Computed values

We ran PET-OMat-S (machine-learned potential) on rhombohedral CsAcSe$_2$ (R$\bar{3}$m) and found that its volume of the conventional unit cell (hexagonal axes, Z = 3) is 472.7 Å³.
When trigonal Ga$_2$Al$_4$AsSb$_5$ (P3m1) is calculated with optB88-vdW, the volume of the conventional unit cell (Z = 1) is 350.8 Å³.
We ran MACE-MPA-0 (machine-learned potential) on cubic V$_6$SiAs (Pm$\bar{3}$) and found that its unit cell volume is 102.9 Å³ and its number of atoms in the cell is 8.
We ran PET-MAD-S 1.6 (machine-learned potential) on Ti2VCu (P42/mmc) and found that its unit-cell volume is 115.4 Å³ and its number of formula units Z is 2.
We ran r2SCAN on Er$_3$Al$_5$O$_{12}$ garnet and found that its unit cell volume (Z = 8) is 1699 Å³.
When rhombohedral MgYCu$_3$Ag (R3m) is calculated with HSE12s, the unit cell volume (hexagonal axes) is 311.1 Å³ and the number of atoms in the cell is 18.
When monoclinic Cu$_3$ScGa$_2$O$_6$ (C2/m) is calculated with PBEsol, the volume of the conventional unit cell is 276.0 Å³ and the number of formula units Z is 2.
When tetragonal RuRh$_2$Pd (P4/mmm) is calculated with r2SCAN, the conventional cell volume is 55.83 Å³, the number of formula units Z is 1 and the volume per atom is 13.96 Å³.